{"compound": "IrV3O9", "space_group": "C2/c, monoclinic", "method": "HSE06", "calculated band gap [eV]": 1.65}
{"compound": "Cs2AgPbF6", "space_group": "Fm-3m, cubic", "method": "r2SCAN", "mean phonon frequency [cm-1]": 136, "Debye temperature of the mean phonon frequency [K]": 262, "widest phonon gap [cm-1]": 0, "zero point energy [meV/atom]": 25.4, "isochoric specific heat at 298 K [J/(g K)]": 0.342}